compound  symmetry  system  method  result  experiment
YPdTl  P-62m  -  DFT (r2SCAN)  energy above hull (E_hull) 0.0 meV/atom; cohesive energy (E_coh) 4.16 eV per atom; total DOS at the Fermi energy 0.75 per eV per atom; γ_bare 5.28 mJ/(mol K²); mass per unit volume 9.99 g cm⁻³; ΔE_f with SOC -0.757 eV per atom  -
TaPt9In2  P4/mmm  -  DFT (r2SCAN)  energy above hull (E_hull) 0.0 meV/atom; cohesive energy (E_coh) 5.92 eV per atom; total DOS at the Fermi energy 0.38 per eV per atom; γ_bare 10.8 mJ/(mol K²); mass per unit volume 18.74 g cm⁻³; ΔE_f with SOC -0.565 eV per atom  -
10H-ZnS  -  -  DFT (r2SCAN)  S_vib at 50 K 5.8 J/(mol K); S_vib at 100 K 18.2 J/(mol K); S_vib at 200 K 41.2 J/(mol K); S_vib at 298 K 58.4 J/(mol K); S_vib at 600 K 91.4 J/(mol K); S_vib at 1000 K 116.4 J/(mol K)  ZnS (sphalerite, F-43m): standard entropy = 57.74 J/(mol K) (298 K)
B2 CoGa  Pm-3m  -1.5% biaxial strain in the (111) plane  PBEsol+DMFT  electronic heat capacity coefficient 3.570 mJ/(mol K²)  -